Simulation summary

Task: estimate the PBEsol+DMFT result for YNiB$_2$ [Amm2] (at 4 GPa).
Answer: Sommerfeld constant 7.016 mJ/(mol K²)